Computed values

Sr2PdCuSb2 (P-6m2, No. 187); r2SCAN+rVV10; energy above hull: 0.0 meV/atom; cohesive energy: 3.93 eV/atom; states at Fermi level: 0.24 per eV per atom; unenhanced Sommerfeld coefficient: 3.36 mJ/(mol K²); density: 6.17 g/cm³; formation energy with spin-orbit coupling: -0.920 eV/atom
Sc6Ag2CO (Fm-3m, No. 225); r²SCAN; energy above hull: 10 meV/atom; cohesive energy: 5.00 eV/atom; states at Fermi level: 0.69 per eV per atom; unenhanced Sommerfeld coefficient: 16.2 mJ/(mol K²); density: 4.82 g/cm³
BaPd8As4 (I4/m, No. 87); r²SCAN; energy above hull: 14 meV/atom; cohesive energy: 4.13 eV/atom; states at Fermi level: 0.41 per eV per atom; unenhanced Sommerfeld coefficient: 12.6 mJ/(mol K²); density: 8.80 g/cm³
Ba4AuTe3 (Pmmm, No. 47); r2SCAN+rVV10; energy above hull: 93 meV/atom; cohesive energy: 4.21 eV/atom; states at Fermi level: 0.46 per eV per atom; unenhanced Sommerfeld coefficient: 8.64 mJ/(mol K²); density: 5.61 g/cm³; formation energy with spin-orbit coupling: -1.675 eV/atom
YMg2Ag2Sn2 (R-3m, No. 166); r²SCAN; energy above hull: 44 meV/atom; cohesive energy: 3.19 eV/atom; states at Fermi level: 0.27 per eV per atom; unenhanced Sommerfeld coefficient: 4.41 mJ/(mol K²); density: 6.37 g/cm³; formation energy with spin-orbit coupling: -0.361 eV/atom
La2NiAu3Sn4 (P-4m2, No. 115); r²SCAN; energy above hull: 55 meV/atom; cohesive energy: 4.20 eV/atom; states at Fermi level: 0.49 per eV per atom; unenhanced Sommerfeld coefficient: 11.5 mJ/(mol K²); density: 9.87 g/cm³; formation energy with spin-orbit coupling: -0.629 eV/atom
FeNi3 (Pmmn, No. 59); r²SCAN; energy above hull: 37 meV/atom; cohesive energy: 4.75 eV/atom; states at Fermi level: 0.71 per eV per atom; unenhanced Sommerfeld coefficient: 6.72 mJ/(mol K²); density: 8.89 g/cm³
Pd4AuSn (C2/m, No. 12); r²SCAN; energy above hull: 42 meV/atom; cohesive energy: 4.19 eV/atom; states at Fermi level: 0.38 per eV per atom; unenhanced Sommerfeld coefficient: 5.34 mJ/(mol K²); density: 12.76 g/cm³; formation energy with spin-orbit coupling: -0.339 eV/atom